Calculated properties

crystal; symmetry; system; theory; remark; result
TaW7; Immm; -; EAM (force field); -; lowest zone-centre optic mode frequency (negative when imaginary) 88.18 cm^-1
La12Ni6Zn(110) surface; Im-3, cubic; NM calculation; r²SCAN; -; surface energy per unit area 0.80 J m⁻²
Pd(111) grown on BeSiN2(100); -; -; r²SCAN+rVV10; this method failed a lab check: work of separation; work of separation W_sep 3.01 J m⁻²
La3SbO4Cl4; Pmm2, orthorhombic; -; r²SCAN; -; "m_h* (∥ c) 1.7 m₀; a-axis hole effective mass 2.1 m₀; hole effective mass along b 9.3 m₀"
ordered InAs0.25P0.75; Pm-3m, cubic; uniaxial strain ε = +2% along [110]; GFN1-xTB (tight binding); -; lowest zone-centre optic mode frequency (negative when imaginary) 30.37 cm^-1
Cs4SiS4; P4_2/nmc, tetragonal; -; r²SCAN+rVV10; -; "mean Cs Bader volume 39.5 Å^3; mean Si Bader volume 5.7 Å^3; mean S Bader volume 37.4 Å^3"
In2CoNiSb2; R3m; -1% biaxial strain in the (10-10) plane; PBEsol+DMFT; -; "maximum long-time d-shell magnetic moment in the paramagnetic phase 0.118 Bohr magnetons; largest unscreened (instantaneous) d-shell local moment 1.346 Bohr magnetons; mass enhancement m*/m 1.228"
KRh2As2; I4/mmm; -; r²SCAN; -; "(1/ρ)(dρ/dT) at 300 K 0.36 % per K; resistivity ρ at T = 77 K 3.9 μΩ·cm; 8 nm wire resistivity at 300 K along the best of three axes 33 μΩ·cm; current-weighted average electron MFP ⟨ℓ⟩ at 300 K 11 nm; Drude lifetime τ_D at T = 300 K 18 fs; electronic part of the thermal conductivity at 300 K derived from the electrical resistivity via the W–F law 31 W m-1 K-1"